At the DFT (r2SCAN) level, the 119Sn Mössbauer spectrum of YCo4Sn12 [Im-3] shows a δ_IS (Sn, rel. to CaSnO3 or SnO2) of 2.24 mm/s, a Sn quadrupole splitting of 1.78 mm/s and an electric field gradient V_zz at Sn of -21.2 ×10²¹ V/m².

According to DFT (r2SCAN), monoclinic SrCuCrS3 [P21/m] has a net magnetic moment μ of 0.00 μB/atom.

At the DFT (r2SCAN) level, dilute-limit Mg incorporation in hafnium indium carbide MAX phase (remark: it replaces In) shows a ΔH_soln (at solute saturation) of 0.12 eV and a relaxation volume ΔV_rel of 2.3 Å³ per solute atom.

At the r2SCAN+rVV10 level, trigonal RbHgAsCl6 [P312] shows an avg. Bader charge (Rb) of 0.88 e, an avg. Bader charge (Hg) of 0.98 e, an avg. Bader charge (As) of 1.37 e and an avg. Bader charge (Cl) of -0.54 e.

At the DFT-PBEsol level, orthorhombic LaAuS2 [Pmma] shows a lowest zone-centre optic mode frequency (negative when imaginary) of 26.37 cm⁻¹.

At the DFT (r2SCAN) level, orthorhombic FeRhPt [Cmcm] shows a Fermi-level density of states g(E_F) in the presence of SOC of 0.63 per eV per atom and a spin-orbit-corrected cohesive energy E_coh of 5.20 eV per atom.

At the DFT (r2SCAN) level, tetragonal LaMo2Ge2C [P4/mmm] shows a volume-normalised absorption cross-section of a small spherical particle in water over 400–700 nm of 12 μm²/μm³ and a volume-normalised absorption cross-section of a small spherical particle in water over 700–1350 nm of 4.7 μm²/μm³.

At the DFT (r2SCAN) level, Sr2Ni2In5Sn [C2] shows a density of states N(E) averaged over approximately E_F ± 0.4 eV of 0.484 states/eV per atom and a max. Γ phonon freq. (computed cell) of 220.4 cm⁻¹.

At the r2SCAN+U level, BaCoF5 [C2/m] shows an abs(C_Q) for Co of 146 MHz and a frequency of the uppermost Co NQR line of 30.1 MHz.

According to r2SCAN+rVV10 with HSE06 band edges, sulfur on the fluorine site (S_{F}) in monoclinic ZrSnF6 [P2/c] (at (0.24, 0.31, 0.42), Wyckoff 4g, synthesis conditions most conducive to this defect) (remark: further charges may be stable) has a formation energy with the Fermi level at midgap of 1.91 eV.

At the r2SCAN+rVV10 level, monoclinic Rb2UO2S2 [C2/m] shows an effective mass of holes at 2° to the c-axis of 3.2 m₀, a hole effective mass along the b axis of 8.5 m₀ and an effective hole mass along a direction tilted 2° from the normal to the b–c plane of 12 m₀.

According to DFT (r2SCAN), tetragonal Ca5Pd2Sb [I4/mcm] has an electric field gradient V_zz at Pd of -5.85 ×10²¹ V/m², a η_Q(Pd) of 0.69, an abs(C_Q) for Pd of 93.3 MHz, a frequency of the uppermost Pd NQR line of 26.0 MHz, an electric field gradient V_zz at Sb of 2.76 ×10²¹ V/m² and a η_Q(Sb) of 0.00.

According to DFT (r2SCAN), orthorhombic Mg2OS [Pmmn] has a Fröhlich α for holes of 3.5 and an electron Fröhlich coupling constant of 2.0.

According to r2SCAN+U, rhombohedral Sr3Cr(BO3)3 [R-3] (at 600 kelvin) has a median heat-carrier MFP of 14 nm, a median speed of heat-carrying phonons of 3.3 km/s and a τ_median of heat-conducting phonons of 3.9 ps.

At the DD-RSH-CAM level, Zr on Y's site in Sr2YSbO6 [P21/c] shows a (+/-) thermodynamic transition level above the valence band edge of 5.97 eV, a (+/-) thermodynamic transition level below the conduction band edge of 1.36 eV, a (-/3-) thermodynamic transition level above the valence band edge of 6.18 eV and a (-/3-) thermodynamic transition level below the conduction band edge of 1.14 eV.

At the hybrid DFT (HSE06) level, the complex formed by lutetium on the hafnium site and fluorine on the oxygen site (Lu_{Hf}–F_{O}) in m-hafnium dioxide (remark: shallow levels aren't counted) shows an upper limit of the stable charge-state range of 1 e and a lowest charge at which the defect is stable of -1 e.